First-principles data

1. Mg2ScPt9 (R-3m): PBEsol electronic density of states near the Fermi level (within about 0.4 eV) 0.652 states/eV per atom
2. Ir3Cd7 (Im-3m), -0.5% biaxial strain in the (111) plane: CHGNet 0.3.0 (machine-learned potential) strain energy per atom 0.177 meV atom⁻¹, mean in-plane normal stress in the tension-positive convention -0.287 GPa
3. IrAu3 (Pm-3m): vdW-DF-cx (remark: doubtful) electronic density of states near the Fermi level (within about 0.2 eV) 0.876 states/eV per atom
4. RhIn3 (No. 136): r2SCAN unscreened plasma energy ħω_pl 2.6 eV, Fermi-surface rms of the electron group velocity 0.55 ×10⁶ m/s, spin-summed Fermi-level DOS 0.19 per eV per atom, λ 0.42, λ_tr 0.43, phonon energy at which the cumulative transport electron-phonon coupling reaches half its total 7.2 meV
5. anticotunnite Na2S, p-type conduction: HSE06+SOC S (900 K, doping 1e+18 cm⁻³) 833 μV K⁻¹, S (900 K, doping 1e+19 cm⁻³) 635 μV K⁻¹, S (900 K, doping 1e+20 cm⁻³) 438 μV K⁻¹, S (900 K, doping 1e+21 cm⁻³) 248 μV K⁻¹
6. PdSeO3 (No. 62): r2SCAN c_v at 298 K 0.407 J/g·K
7. Ba4SeS2Te (Pmmm): HSE06 (remark: without LO-TO splitting) maximum zone-center phonon frequency (no LO-TO splitting) 196 cm-1
8. BaCaTe2 (No. 141): r2SCAN+rVV10 mean Bader atomic volume of barium 28.2 Å3, mean Bader atomic volume of calcium 16.1 Å3, mean Bader atomic volume of tellurium 53.6 Å3
9. LiPu4Ir3 (No. 140): r2SCAN ΔH_f -0.58 eV per atom
10. K2TiSi6O15 (No. 2): r2SCAN+SOC spin-orbit-induced spin splitting in the valence band 0.00 meV, spin-splitting coefficient α_VB 0.00 eV Å, CB spin splitting 0.00 meV, k-linear conduction-band spin-splitting coefficient 0.00 eV Å
11. Mg2NiAg (No. 225): r2SCAN-L ΔH_f -0.11 eV per atom
12. Rb2Ag2HgCl6 (No. 166): r2SCAN+rVV10 electron occupation of the 4p subshell per rubidium atom 6.0, band center ε_4p − E_VBM of occupied Rb states -9.91 eV, electron occupation of the 4d subshell per silver atom 9.8, band center ε_4d − E_VBM of occupied Ag states -2.33 eV, electron occupation of the 5d subshell per mercury atom 10, band center ε_5d − E_VBM of occupied Hg states -5.65 eV
13. Y2RhPt (P4/mmm): r2SCAN plasma energy 5.82 eV, RMS Fermi velocity 6.82 ×10⁵ m/s, ρλ 11.0 ×10⁻¹⁶ Ω m², plasma frequency along the direction where it is lowest 5.64 eV, maximum Drude plasma frequency 6.15 eV, ρ_0λ along the best axis 10.5 ×10⁻¹⁶ Ω m²
14. GaZr4S8 (No. 216): r2SCAN average net Bader charge per Ga atom 1.21 e, average net Bader charge per Zr atom 2.04 e, average net Bader charge per S atom -1.17 e
15. C7H4N2O2Se (No. 4): r2SCAN+rVV10 energy above the convex hull 513 meV atom⁻¹, cohesive energy (E_coh) 5.00 eV per atom, D_calc 2.04 g/cm³
16. Ca4Ga2Ge5 (No. 10): r2SCAN electron occupation of the 4p subshell per germanium atom 3.2, centroid of the occupied Ge 4p PDOS (E_F = 0) -2.52 eV
17. Sb16Te57S27 glass (at.%): r2SCAN+rVV10 (remark: a learned potential made the glass; its conductivities tend to be high) Cahill-Pohl lower limit to the thermal conductivity at 300 K 0.25 W m-1 K-1, Cahill-Pohl lower limit to the thermal conductivity at high T 0.26 W m-1 K-1, longitudinal wave velocity 2.27 km/s, transverse elastic wave velocity 1.22 km/s
18. C7H7Cl2CuN7 (No. 2): HSE06 calculated band gap 2.92 eV
19. Pd9AuSn2 (No. 123), Sn-119 Moessbauer spectrometry: r2SCAN δ(Sn) relative to CaSnO3 or SnO2 1.57 mm/s, Mössbauer quadrupole splitting of tin 0.16 mm/s, zz component of the Sn electric-field-gradient tensor in its principal axis system -1.91 ×10²¹ V/m², tin electric field gradient (EFG) asymmetry parameter 0.00
20. Pb3Sn2S2Se3 (No. 160), under biaxial strain of -1.5% in the (11-20) plane: HISS+SOC strain energy per atom 6.376 meV atom⁻¹, mean in-plane normal stress in the tension-positive convention -0.533 GPa
21. CaCdUF8 (I-4m2): r2SCAN+U energy above the convex hull 79 meV atom⁻¹, D_calc 5.49 g/cm³
22. Hg2BrF2 (No. 2): r2SCAN+rVV10 energy above the convex hull 20 meV atom⁻¹, cohesive energy (E_coh) 2.14 eV per atom, D_calc 8.52 g/cm³, energy of formation including the spin-orbit interaction -1.176 eV per atom
23. Mg2Pd2Si3 (No. 12): r2SCAN (remark: metallic, and in good metals electrons carry most of the heat) ratio of bulk modulus to shear modulus 2.65, longitudinal wave speed c_L 5.84 km/s, v_t 2.93 km/s, average elastic wave velocity v_m 3.28 km/s, Debye temp. 389 K, minimum phonon thermal conductivity 1.0 W m-1 K-1
24. K2Fe(AsO4)2 (No. 147): r2SCAN+U electron occupation of the 4p subshell per arsenic atom 1.2, band center ε_4p − E_VBM of occupied As states -4.38 eV, electron occupation of the 2p subshell per oxygen atom 5.0, band center ε_2p − E_VBM of occupied O states -2.19 eV